Computed values

At the MACE-MPA-0 (machine-learned potential) level, Ni6Mn5Fe [C2/m, #12] shows a cell volume V of 280.9 Å³, a number of formula units Z of 2 and a volume per atom of 11.70 Å³.
At the PET-OMat-S (machine-learned potential) level, Li2VSe2 [I222, #23] shows a cell volume V of 414.6 Å³, a number of atoms in the cell of 20 and a volume per atom of 20.73 Å³.
At the PBEsol level, wurtzite ZnS shows a cell volume V (4 atoms) of 76.99 Å³ and a volume per atom of 19.25 Å³.
At the PBEsol level, Ti [Fm-3m] shows a cell volume V (4 atoms) of 66.72 Å³ and a volume per atom of 16.68 Å³.
According to r²SCAN, LiBeSb [F-43m, #216] has a cell volume V (12 atoms) of 219.7 Å³ and a volume per atom of 18.31 Å³.
According to SevenNet-l3i5 (machine-learned potential), defect chalcopyrite CdIn2Te4 has a cell volume V (Z = 2) of 524.5 Å³ and a volume per atom of 37.46 Å³.
According to rVV10, ZnGeO2 [P4/nmm, #129] has a cell volume V (Z = 2) of 123.2 Å³ and a volume per atom of 15.40 Å³.
At the SevenNet-l3i5 (machine-learned potential) level, CdZn3Te4 [R3m, #160] shows a cell volume V (hexagonal axes) of 748.7 Å³ and a number of formula units Z of 3.